Simulation summary

formula  space group  case  theory  result  observed
tetragonal Cu2MnGaTe4  #121  -  r²SCAN+rVV10  quadrupole coupling size (Mn) 5.71 MHz; highest NQR line (Mn) 1.71 MHz; field gradient Vzz (Ga) -0.29 ×10²¹ V/m²; field gradient's asymmetry (Ga) 0.00; quadrupole coupling size (Ga) 1.19 MHz; highest NQR line (Ga) 0.597 MHz  -
orthorhombic TiPoO4  #30  -  r²SCANh  calculated band gap 3.94 eV  -
MgAgAs  F-43m  -  r2SCAN  states at the Fermi level per eV per atom of its element (Ag 4d) 0.001; states at the Fermi level per eV per atom of its element (As 4s) 0.00; states at the Fermi level per eV per atom of its element (As 4p) 0.004  -
orthorhombic Ni6Al5Si  #65  -  PBEsol  elastic Debye temperature 516.6 K  -
orthorhombic SiAs2  Pbam  -  r²SCAN+rVV10  bulk modulus 26 GPa  -
trigonal CeZr6Sn16TcO48  #143  -  r2SCAN  density 6.48 g/cm³; energy above competing phases 106 meV/atom; cohesive energy 5.53 eV/atom  -
orthorhombic La3SiO2N3  #42  -  r2SCAN  electrons per atom (filled shells, O 2p) 4.8; band centre from the valence band top (filled shells, O 2p) -3.86 eV; electrons per atom (filled shells, N 2p) 4.1; band centre from the valence band top (filled shells, N 2p) -2.23 eV  -
cubic YNbAl4  #216  -  r2SCAN  states at the Fermi level per eV per atom of its element (Y 4d) 0.092; states at the Fermi level per eV per atom of its element (Nb 4d) 0.33; states at the Fermi level per eV per atom of its element (Al 3p) 0.017  -
monoclinic BaCdPuO5  #15  -  r²SCAN+U  net magnetic moment 0.00 μB/atom  -
La2Ni3ZnGe4  P-4m2  -  r2SCAN  absorption of a small sphere in water (400 to 700 nm) 16 μm²/μm³; absorption of a small sphere in water (700 to 1350 nm) 8.1 μm²/μm³  -
Zr3.75Ti1.25Si3  #193  statistically disordered mixed crystal  r2SCAN  mixing energy 35.1 meV/atom; interaction parameter 0.299 eV per shared site; density 5.50 g/cm³; volume above Vegard's law 0.6 %  -
orthorhombic MnCoPtNi  #47  +0.75% biaxial strain parallel to (001)  MVS  net magnetic moment 1.72 μB/atom  -
monoclinic Li2Sn(OH)6·2H2O  #14  -  r2SCAN  elastic constant (C46) -3.2 GPa  -
tetragonal CeCu2Si2  #139  -  r2SCAN  shear modulus 77.6 GPa; Young's modulus 190 GPa; Poisson ratio 0.22; density 6.55 g/cm³; hydrostatic bulk modulus 113 GPa; universal anisotropy index 0.14  bulk modulus = 110 GPa
tetragonal Ta2Se (001) covered by hexagonal MgB2 (10-11)  -  -  r²SCAN+rVV10  work of separation 0.69 J/m²; shortest distance across 2.35 Å; contact potential -0.18 eV  -
Pd5Ni4  Immm  +2% uniaxial strain along [100], other dimensions held  MEAM (force field)  energy relative to the unstrained cell 4.443 meV/atom; uniaxial stress, positive in tension 5.148 GPa  -